{"formula": "Ag3HS2", "sg": "R-3m, No. 166", "xc": "r2SCAN with independent particles and r2SCAN's gap, where absorption reaches 1 per μm", "remark": "by direct transitions alone, 0.57 eV above the indirect gap", "threshold energy hν for an absorption coefficient of 1 per micron [eV]": 2.43}